formula & symmetry & method & result \\
\hline
Mo4N3 & I4/mmm, #139 & SevenNet-0 (machine-learned potential) & unit cell volume (14 atoms) 158.1 Å³; volume per atom 11.29 Å³ \\
Fe2AlSi3 & P21/c & r2SCAN & unit cell volume (24 atoms) 310.3 Å³ \\
Bi2CN2O2 & P-3m1, #164 & PBEsol & unit cell volume 108.3 Å³; number of atoms in the cell 7; volume per atom 15.47 Å³ \\
In2AlSb3 & I-4m2 & PET-MAD-S 1.6 (machine-learned potential) & unit cell volume 396.5 Å³; number of formula units Z 2 \\
TaTiTe4 & C2/m, #12 & r2SCAN+rVV10 & unit cell volume 329.2 Å³; number of formula units Z 2; volume per atom 27.43 Å³ \\
Ga3Pd4MgCa2 & P-4m2, #115 & r2SCAN+SOC & unit cell volume (10 atoms) 189.7 Å³; volume per atom 18.97 Å³ \\
Au3Fe2Ge & P63/mmc, #194 & PBEsol & unit cell volume (12 atoms) 201.2 Å³; volume per atom 16.76 Å³ \\
MgCuO2 & I41/amd & LDA & unit cell volume 144.9 Å³; number of formula units Z 4 \\